{"compound": "In0.875Al0.125As0.3125P0.6875/InAlAs (In content 43.75%) heterojunction, (001) orientation, at the in-plane lattice constant of In0.375Al0.625As", "method": "HSE06 with spin–orbit coupling", "electron barrier from the first layer into the second [eV]": 0.316, "hole barrier from the first layer into the second [eV]": -0.013, "computed first layer's gap [eV]": 1.300, "computed second layer's gap [eV]": 1.603}
{"compound": "AgAl5Se8", "space_group": "P-42m", "method": "r²SCAN+rVV10 and r²SCAN", "electron Frohlich coupling": 0.528, "electron polaron binding [meV]": 20, "electron polaron mass [m_e]": 0.26, "hole Frohlich coupling": 1.36, "hole polaron binding [meV]": 50, "hole polaron mass [m_e]": 1.6}
{"compound": "Ba2SrCu2", "space_group": "P4/mbm", "method": "r2SCAN", "states at the Fermi level per eV per atom of its element (Ba 5d)": 0.58, "states at the Fermi level per eV per atom of its element (Sr 4d)": 0.57, "states at the Fermi level per eV per atom of its element (Cu 3d)": 0.035}
{"compound": "YCuW2O8", "space_group": "P-1", "method": "r²SCAN with spin–orbit coupling", "remark": "The undoped crystal's own electrons and holes change the coefficient by 10 μV/K or more up to 10¹⁸ per cm³ at 900 K, and the second set's often at heavier doping and lower temperature too. Those values hang on the gap, and on giving electrons and holes the same relaxation time. r2SCAN usually makes a gap too narrow. HSE06 gives these bands a gap of 2.35 eV", "undoped Seebeck coefficient with scattering by density of states (600 K) [μV/K]": -786, "undoped Seebeck coefficient with scattering by density of states (900 K) [μV/K]": -570}
{"compound": "BaCoGe", "space_group": "Cmme", "method": "r²SCAN+rVV10", "quadrupole coupling size (Co) [MHz]": 12.7, "highest NQR line (Co) [MHz]": 2.65, "field gradient Vzz (Ge) [×10²¹ V/m²]": 4.54, "field gradient's asymmetry (Ge)": 0.32, "quadrupole coupling size (Ge) [MHz]": 21.5, "highest NQR line (Ge) [MHz]": 3.56}
{"compound": "GdCd2", "space_group": "P6/mmm", "method": "r2SCAN", "net moment [μB/atom]": 2.58}
{"compound": "LaAgSn2", "space_group": "P4/nmm", "method": "r2SCAN", "plasma frequency [eV]": 3.98, "rms Fermi velocity [×10⁵ m/s]": 5.65, "resistivity times mean free path [×10⁻¹⁶ Ω m²]": 19.0, "lowest plasma frequency [eV]": 2.53, "highest plasma frequency [eV]": 4.53, "resistivity times mean free path along best axis [×10⁻¹⁶ Ω m²]": 14.9}
{"compound": "Tl4Cu3Br10", "space_group": "I4/mmm", "method": "r²SCAN+rVV10", "states at Fermi level with spin-orbit coupling [per eV per atom]": 0.37}